Calculated properties

La4NiTe3 (space group #65) by r²SCAN+rVV10 -> enthalpy of formation -1.38 eV per atom
Ta2CrOs (space group #123) by HISS -> average volume per atom 15.1 Å³/atom